Simulation summary

formula; symmetry; system; method; remark; surface energy [J/m2]
Sr20Ge11; Amm2; (101) surface plane; r2SCAN meta-GGA; -; 0.58
Cd5TeS4; R3m; (11-20) surface, ending in Cd5TeS4 over Cd5TeS4; r²SCAN+rVV10; -; 0.45
TiSc2N3; I4/mmm; (001) surface plane; r2SCAN meta-GGA; -; 1.29
HfTa3N6; P21/m; (30-1) surface; r2SCAN meta-GGA; -; 1.09
IrAl2In2Ba5O13Cl; P63/mmc; (0001) surface plane, outermost layer a half-occupied layer of BaOCl, subsurface Al; r2SCAN meta-GGA; -; 1.04
AuCdCuSiSe4; I-4; (001) surface plane; r2SCAN meta-GGA; perhaps lowered by a distortion; 0.86
alpha-nickel molybdate; -; (110) surface plane, outermost layer a half-occupied layer of O, subsurface Mo; r²SCAN+U; -; 0.54
PZT 40/60; Pmm2; (010) surface plane, outermost layer a half-occupied layer of PbO, subsurface ZrO2, PbO and TiO2; r2SCAN meta-GGA; -; 0.87
La2Bi; I4/mmm; (114) surface; r2SCAN meta-GGA; -; 0.78
MgBaO2; P3121; (10-12) surface plane; r2SCAN meta-GGA; -; 1.10
Fe7Mn6; R3m; (0001) surface plane; r2SCAN meta-GGA; -; 2.18
Ca2InNbO6; P21/c; (010) surface, ending in O over O and Ca; r2SCAN meta-GGA; -; 1.33